Computed values

## yttrium iridium aluminum silicide YIrAl4Si2 [P4/mmm]
DFT (r2SCAN) results
DOS(E_F) (with SOC): 0.25 per eV per atom
atomization energy per atom with SOC: 4.88 eV atom⁻¹

## rhombohedral Sb2Te2Se(0001) on top of trigonal Tm2O2S(0001)
r2SCAN+rVV10 with HSE06 band edges results
remark: 4f levels left out
VBO (film relative to the substrate): 1.02 eV
CBO (film relative to the substrate): -2.90 eV

## Bi3ScS6 [R-3]
HSE06 + SOC results
undoped Seebeck coefficient α at 900 K (scattering rate ∝ DOS): -368 uV/K

## intermetallic Rh2PdIn3 [P-3m1]
DFT (r2SCAN) results
n(Rh 4d) per atom summed over filled states: 8.5
occupied Rh 4d band centre relative to E_F: -2.40 eV
n(Pd 4d) per atom summed over filled states: 9.4
occupied Pd 4d band centre relative to E_F: -3.51 eV
n(In 5s) per atom summed over filled states: 0.9
occupied In 5s band centre relative to E_F: -6.97 eV

## yttrium platinum zirconium oxide Y2PtZrO6 [C2/m]
AFQMC on cohesion (with the RPA's size correction) results
AFQMC atomization energy per atom: 6.89 eV atom⁻¹
relative correlation contribution to the cohesive energy: 33 %

## Ni3GeO5 [P21/c]
r2SCAN+U results
total magnetic moment per atom: 0.00 Bohr magnetons per atom

## TlGdW2O8 [C2/c]
r2SCAN shifted to the HSE06 gap results
refractive index at 589 nm for light polarized at 64° to a: 2.27
principal refractive index at 589 nm (axis inclined 24° to c): 2.29
RI at 589 nm (along b): 2.34

## Hf3Rh2Zn3 [P-62m]
DFT (r2SCAN) results
n(Hf 5d) per atom summed over filled states: 3.2
occupied Hf 5d band centre relative to E_F: -2.62 eV
n(Rh 4d) per atom summed over filled states: 8.3
occupied Rh 4d band centre relative to E_F: -3.39 eV
n(Zn 3d) per atom summed over filled states: 9.9
occupied Zn 3d band centre relative to E_F: -7.34 eV

## Y6As2P3S [C2/m]
DFT (r2SCAN) results
D(E_F): 0.16 per eV per atom

## CaScS2F [P4/nmm]
hybrid DFT (HSE06) results
calculated min. direct gap: 1.09 eV
calculated E_g^SOC: 1.02 eV

## AlTaO4 [C2/m]
DFT (PBEsol) results
mass density: 6.39 g/cm3
formation energy with respect to competing phases: -21 meV per atom
measured: AlTaO4 (alumotantite, Pbcn): density 7.47 g/cm³

## Bi2MoO4(TeO3)2 [C2/c]
r2SCAN+rVV10 results
V_zz at the Bi nucleus: -18.6 ×10²¹ V/m²
Bi quadrupolar asymmetry parameter η_Q: 0.37
Bi quadrupolar coupling constant C_Q (absolute value): 190 MHz
highest ν_NQR(Bi): 31.3 MHz
V_zz at the Mo nucleus: -10.1 ×10²¹ V/m²
Mo quadrupolar asymmetry parameter η_Q: 0.66

## sodium silver fluoride NaAgF4 [Pnna]
DFT (r2SCAN) results
mass density: 3.97 g/cm3
formation energy with respect to competing phases: 98 meV per atom
cohesive energy per atom: 3.04 eV atom⁻¹
measured: NaAgF4 (KBrF4 type, I4/mcm): density 4.23 g/cm³ (powder, X-ray density)

## SrTiO3 [P21/m], +1.5% uniaxial strain along [001]
HSE06+BSE results
E_B of the lowest-lying direct exciton: 1.826 eV
lowest optically allowed excitonic transition energy: 4.318 eV
n(589 nm) with excitonic effects: 1.946
measured: unstrained SrTiO3 (Pm-3m): refractive index 2.409 (single crystal, at 589 nm, Verneuil boule)

## Sn4C5 [I4/m]
DFT (PBEsol) results
density of states within about 0.2 eV of the Fermi energy: 0.657 states/eV per atom
shear modulus (VRH average): 46.05 GPa
modulus of elasticity (Hill average): 121.8 GPa
c11: 191.7 GPa
c12: 74.31 GPa
c13: 77.21 GPa

## Mn8Ge2B3 [Pmmn]
DFT (r2SCAN) results
shear modulus G: 99.8 GPa
elastic modulus: 236 GPa
Poisson ratio (ν): 0.18
mass density: 6.83 g/cm3
K: 124 GPa
A^U: 0.15

## Mg3TeO6 [R3], Te-on-Mg antisite (Te_Mg), site 3a at 0 0 0.21, in the growth that favours it most
r2SCAN with HSE06 band edges results
remark: further charges may be stable
formation energy with the Fermi level at midgap: 1.84 eV

## intermetallic Zr5Fe4Zn [P4/mmm]
DFT (r2SCAN) results
imaginary dielectric function ε_2 (interband only) at 0.5 eV: 66
imaginary dielectric function ε_2 (interband only) at 0.75 eV: 47
imaginary dielectric function ε_2 (interband only) at 1 eV: 45
imaginary dielectric function ε_2 (interband only) at 1.25 eV: 37
imaginary dielectric function ε_2 (interband only) at 1.5 eV: 28
imaginary dielectric function ε_2 (interband only) at 2 eV: 21

## scandium hafnium nitride Sc2HfN3 [P-3m1]
DFT (r2SCAN) results
plasma frequency: 5.36 eV
RMS Fermi velocity: 8.55 ×10⁵ m/s
λ × ρ_0: 15.0 ×10⁻¹⁶ Ω m²
minimum unscreened plasma frequency: 4.44 eV
highest plasma frequency ω_p in any direction: 5.76 eV
ρλ product along the best axis: 13.2 ×10⁻¹⁶ Ω m²

## half-Heusler ScNiSb [F-43m], neutral Ni vacancy, Ni-rich
DFT (r2SCAN) results
unrelaxed E_form: 1.17 eV
total moment difference (final − initial): 0.0 μ_B

## ordered CsI0.8Cl0.2 [Immm]
r2SCAN+rVV10 results
V/N: 53.3 A^3/atom

## NaCN4H3O [Pmma], ultrathin sheet, 2 layers
r2SCAN+D3(BJ) results
cleavage energy E_cl: 0.96 J/m^2

## AgBSe2 [C2/c]
r2SCAN+rVV10 results
mean atoms-in-molecules (AIM) charge on Ag: 0.34 e
mean atoms-in-molecules (AIM) charge on B: 0.83 e
mean atoms-in-molecules (AIM) charge on Se: -0.59 e

## NbH10C4OS2Cl3 [P1]
hybrid DFT (HSE06) results
calculated min. direct gap: 3.24 eV
calculated E_g^SOC: 3.16 eV

## BaSrNbO4 [I4mm]
hybrid DFT (HSE06) results
maximum absolute site-projected moment within Nb spheres: 0.27 μ_B

## lanthanum palladium copper arsenide La2Pd4CuAs3 [P-4m2]
DFT (r2SCAN) results
D(E_F): 0.36 per eV per atom

## molybdenum manganese germanide MoMnGe [I4/mmm]
DFT (r2SCAN) results
Mn quadrupolar coupling constant C_Q (absolute value): 31.9 MHz
highest ν_NQR(Mn): 8.64 MHz
V_zz at the Ge nucleus: 1.05 ×10²¹ V/m²
Ge quadrupolar asymmetry parameter η_Q: 0.00
Ge quadrupolar coupling constant C_Q (absolute value): 4.98 MHz
highest ν_NQR(Ge): 0.830 MHz

## Rh2Ir3Pt2 [Cmmm]
DFT (r2SCAN) results
plasma frequency: 5.86 eV
RMS Fermi velocity: 4.10 ×10⁵ m/s
λ × ρ_0: 6.67 ×10⁻¹⁶ Ω m²
minimum unscreened plasma frequency: 4.62 eV
highest plasma frequency ω_p in any direction: 7.30 eV
ρλ product along the best axis: 4.79 ×10⁻¹⁶ Ω m²

## MgSi4C4 [R-3m]
DFT (r2SCAN) results
formation energy: -0.21 eV atom⁻¹

## intermetallic LiTiCu4 [F-43m], on the lattice of LiZrCu4
hybrid DFT (HSE06) results
lowest optical phonon frequency at Γ (imaginary shown as negative): 72.67 cm^-1

## Ba3Au3Zn2 [Cmcm]
DFT (PBEsol) results
shear modulus G: 13 GPa
elastic modulus: 34 GPa

## 1L-PbI2/1L-BiTeCl
r2SCAN+rVV10 results
adhesion energy: 8.27 meV Å⁻²
interlayer spacing: 3.49 Å